Simulation summary

| compound | symmetry | system | theory | result |
|---|---|---|---|---|
| HfSiC2 | P3m1 | +2% uniaxial strain parallel to [1-100] | PBEsol | strain energy per atom 3.032 meV atom⁻¹; σ_uniaxial (tensile > 0) 3.940 GPa |
| HfOF2 | Pca21 | - | PBE | crystal density 7.07 g/cm3; cohesive energy 6.56 eV atom⁻¹ |
| Ba3Fe2O7 | Cmcm | - | r2SCAN+U | heat of formation -2.3 eV atom⁻¹ |
| SrLa3ZnNiO8 | Cm | - | r2SCAN+U | energy relative to competing phases 6 meV atom⁻¹ |